As2Ga3N (#156) / PBEsol+D3(BJ) / volume of the unit cell 222.3 Å³ / number of atoms in the cell 12
Au3CsNa2Sb2 (#166) / DFT-PBEsol / volume of the unit cell (hexagonal axes, Z = 3) 657.7 Å³